## NpBa₂K₃O₆ in C2/m
r2SCAN+U results
shortest Np–O distance: 2.17 Å
shortest Ba–O distance: 2.68 Å
shortest K–O distance: 2.71 Å